Computed values

Crystal & Space group & Theory & Remark & Unit cell volume [Å³] & Number of atoms in the cell \\
\hline
tetragonal Cu2FeSnS4 & I-42m & r2SCAN & not the ground state & 315.3 & 16 \\